Simulation summary

orthorhombic intermetallic ZrIr (space group Cmcm, no. 63), (111) slab
functional: DFT-r2SCAN
WF: 3.86 eV

hexagonal yttrium hafnium boride YHf2B6 (space group P6/mmm, no. 191), (20-21) slab
functional: DFT-r2SCAN
WF: 3.43 eV

Sc2CrB6 (space group Pbam), (110) surface, ending in B over half a plane of B and ScCrB
functional: DFT-r2SCAN
WF: 4.28 eV

Pb4Bi3 (space group R-3), (3-2-12) surface
functional: r2SCAN+rVV10
WF: 4.00 eV

tetragonal iron aluminum germanide Fe2AlGe (space group P4/mmm, no. 123), (100) slab, top layer FeAl, then FeGe
functional: DFT-r2SCAN
WF: 4.49 eV

hexagonal Sc2SbTe (space group P63/mmc, no. 194), (0001) slab, top layer a half layer of Te, then Sc
functional: r2SCAN+rVV10
WF: 4.38 eV

orthorhombic intermetallic W7Ag (space group Cmmm, no. 65), (010) slab, 4.4 Å thin film
functional: DFT-r2SCAN
WF: 4.59 eV

orthorhombic niobium silicide Nb2Si (space group Pnma, no. 62), (210) slab, top layer Si, then Nb
functional: DFT-r2SCAN
WF: 4.33 eV

tetragonal intermetallic Zr2Ni2GaBi (space group I-42d, no. 122), (001) slab, top layer 2 Ni, then Zr
functional: DFT-r2SCAN
WF: 3.83 eV

orthorhombic Al3Au2PtZrHf2 (space group Amm2, no. 38), (102) slab, top layer 2 Au, then 2 Hf
functional: DFT-r2SCAN
WF: 4.21 eV

YNiSi3 (space group Cmmm), (001) surface, ending in NiSi2 over YSi
functional: DFT-r2SCAN
WF: 5.17 eV

Zr6CO (space group R32), (10-11) surface, ending in Zr over C, Zr, Zr and Zr
functional: DFT-r2SCAN
WF: 3.09 eV

monoclinic scandium nickel silicide Sc3NiSi3 (space group C2/m, no. 12), (20-1) slab, top layer Sc, then ScSi
functional: DFT-r2SCAN
WF: 3.02 eV

SrPd4Si4 (space group I4/m), (100) surface, 8.3 Å film
functional: DFT-PBEsol
WF: 4.24 eV

Pd2Te2SeS, Cl replacing Se (Cl_{Se}) in a sheet, substituted fraction x = 1/4
functional: optPBE-vdW
remark: doubtful
WF: 6.16 eV

Cu3AsSe2S2 (space group C2), (30-1) surface
functional: DFT-r2SCAN
WF: 5.45 eV